Computed values

crystal & space group & functional & heat of fusion by a universal potential [kJ/mol] & volume change on melting (universal potential) [%] \\
\hline
Mg$_2$Cu$_2$ZnSi & Cmcm & PET-MAD, by thermodynamic integration & 91.8 & 8.4 \\